## CaLa2Pt4Ge3 in P-4m2
DFT-r2SCAN results
nearest-neighbour Pt–Ge distance: 2.45 Å
nearest-neighbour Ca–Pt distance: 2.76 Å
nearest-neighbour La–Ge distance: 3.30 Å